With r²SCAN, we obtain for the (110) surface of Mn (space group I-43m) (ending in 2 Mn over 2 Mn and Mn) a site-projected magnetic moment of the outermost Mn atoms of 3.91 μ_B.
Calculations on Ca₃ZnAl₃Sn₂ (space group P6̄2m) with HSE06 (remark: doubtful: it includes the strain energy of another functional's geometry) yield an E_form of -0.41 eV atom⁻¹.
Calculations on ScPd₇Ge₂ (space group I4/mmm) with r²SCAN yield an occupation n_4p per Ge atom of 2.7 and a barycentre of the filled part of the Ge 4p band referenced to the Fermi energy of -4.26 eV.
With HSE06, we obtain for RbTlPdF3Br (space group Pm) a computed energy band gap of 2.93 eV.
With r²SCAN, we obtain for Gd₃WO₆Cl₃ (space group P6₃/m) a magnitude of the Cl quadrupole coupling constant of 7.84 MHz and a highest NQR transition frequency for Cl of 4.11 MHz.
Calculations on SrCa5Mg2 (space group Immm) with r²SCAN yield an E_form of 0.03 eV atom⁻¹.
Calculations on HgIn₄Se₃ (space group Pmn2₁) with HSE06 yield a computed direct gap Eg^dir of 0.26 eV.
With r2SCAN+U, we obtain for Ni₄B₂S₆O₂₅ (space group P3̄) a second-order elastic constant C15 of 0.3 GPa.
Calculations on amorphous SiAsTe (atomic ratio Si:As:Te = 23:26:51) with r2SCAN+rVV10 (remark: a learned potential made the glass; this method failed its lab check; its conductivities tend to be low) yield an Allen–Feldman thermal conductivity κAF at room temperature of 0.119 W/(m·K) and a thermal diffusivity a (T = 300 K) of 0.0999 mm²/s.
Calculations on LiYMgMoN₄ (space group Pc) with r2SCAN, for one domain at 0 K yield an absolute value of the piezoelectric charge constant d33 along the c axis of 183.9 pC/N.
Calculations on CaP₂N₄ (space group Cc) with PBEsol yield a direction-averaged hole mass mh (harmonic mean) of 1.243 m₀, a Hill shear modulus of 65.80 GPa, an aggregate Young's modulus Y (VRH) of 165.4 GPa, a VRH Poisson's ratio of 0.257, a polycrystalline longitudinal sound velocity of 7.885 km/s and an aggregate shear-wave velocity VS of 4.509 km/s.
Calculations on SrLa₂ZrO₆ (space group R3) with SevenNet-l3i5 (machine-learned potential) (remark: without LO-TO splitting) yield an ω_max(Γ) of 585 1/cm.
With HSE06, we obtain for the thortveitite-type Zn₂P₂O₇ (010) surface (outermost layer Zn, subsurface 2 O, from the bulk band edges) a surface electron affinity χ of 2.13 eV.
With r²SCAN, we obtain for Zr₂Cu₃ (space group P4/nmm) a bulk modulus of 130 GPa.
With r²SCAN, we obtain for LaZrTiIr2 (space group I-4m2) a bulk modulus of 136 GPa.
With r²SCAN, we obtain for LaY3Lu2N6 (space group C2) (remark: doubtful) an effective mass of electrons of 0.21 m₀.
With r2SCAN with HSE06 band edges, we obtain for Si on N's site in MgB9N (space group R-3m) (in the growth that favours it most) (remark: further charges may be stable) a formation energy E_f of the defect with charge +1 for a Fermi level at the top of the valence band of 2.99 eV, a formation energy E_f of the defect with charge 0 for a Fermi level at the top of the valence band of 4.04 eV and a formation energy E_f of the defect with charge -1 for a Fermi level at the top of the valence band of 6.17 eV.
With HSE06+D3(BJ), we obtain for Ag₂Au₂Br₃Cl₅ (space group P1) a computed energy band gap of 1.77 eV.
Calculations on LaPdAgSn2 (space group I-4m2) with r²SCAN yield a CIELAB lightness L* of 74, a CIE a* of -1, a b* coordinate in CIELAB colour space of 7 and a C* of 7.
With r2SCAN+rVV10 shifted to the HSE06 gap, we obtain for Li₄PmTm₃Te₈ (space group R3̄m) (remark: 4f levels left out) a computed absorption onset energy minus bandgap of 1.15 eV, an absorption threshold for vertical transitions at α = 10 μm⁻¹ of 2.87 eV, an absorption coefficient at 589 nm from direct transitions of 0.23 per μm and a maximum theoretical PV efficiency for a 0.5-micrometer-thick absorber (direct absorption only) of 9.5 %.
Calculations on Zr₃Pd₄Bi₂Sb₂ (space group I4̄2m) with HSE06 with spin–orbit coupling yield an intrinsic carrier conc. (T = 600 K) of 4.4e+16 cm⁻³ and an intrinsic carrier conc. (T = 900 K) of 1.3e+18 cm⁻³.
With r2SCAN+rVV10, we obtain for C₂₄H₃₄N₄O₆ (space group P1̄) a hole mass mh at 3° off the b-axis of 1.4 m₀ and a hole effective mass at 4° from the normal to the bc plane of 4.9 m₀.
With r2SCAN+U, we obtain for NiCr₁₅O₂₄ (space group R3) an average Ni Bader charge of 1.36 e, an average Cr Bader charge of 1.88 e and an average O Bader charge of -1.23 e.
Calculations on NiTeBr (space group R3m) with HSE06 (remark: doubtful: a missing or small moment may come from starting with too little spin, or none) yield an electronic density of states near the Fermi level (within about 0.2 eV) of 0.652 states/eV per atom and an average Fermi velocity of 3.907 10⁵ m/s.
Calculations on La₂PdCuAl₄ (space group Amm2) with HSE06 yield a frequency of the lowest Γ-point optical mode (negative values denote imaginary frequencies) of 80.95 1/cm.
With PET-OMat-S (machine-learned potential), we obtain for Fe₅Al₆ (space group Immm) (+1% (010) biaxial strain, out-of-plane dimension fixed) an E_strained − E_unstrained of 2.475 meV/atom and a mean in-plane stress σ∥ (positive = tensile) of 3.056 GPa.
Calculations on ZnFe2F6 (space group P42/mnm) with r2SCAN+U and HSE06 yield an optical permittivity ε_opt of 2.36, an ionic part of the relative permittivity of 4.64, an index of refraction (n) of 1.54, a birefringence of 0.017, a sub-gap reflectivity R of 0.045 and an electronic polarisability of 8.03 Å³ per formula unit.
Calculations on Ho₅Ge₃C (space group P6₃/mcm) with r²SCAN yield an average Ho Bader charge of 1.55 e, an average Ge Bader charge of -1.90 e and an average C Bader charge of -2.05 e.
With r2SCAN+rVV10 with HSE06 band edges, we obtain for a Se interstitial (Seᵢ) in AgIn₅Se₈ (space group P4̄2m) (growth conditions most conducive to defect formation) (remark: further charges may be stable) an E_form (EF at midgap) of 1.32 eV.
Calculations on InI (space group Cmcm) with r2SCAN+rVV10 yield a mean atoms-in-molecules (AIM) basin volume for In of 28.0 Å3 and a mean atoms-in-molecules (AIM) basin volume for I of 44.0 Å3.
With r²SCAN, we obtain for Sr₇HfN₆ (space group Pbcn) a c-axis electron effective mass of 0.39 m₀, an electron effective mass along the b axis of 0.40 m₀ and an electron effective mass along a of 0.44 m₀.
With HSE06, we obtain for MgNiW₂O₈ (space group P1) a computed direct gap Eg^dir of 4.72 eV and a bandgap calculated with spin–orbit coupling (SOC) of 4.61 eV.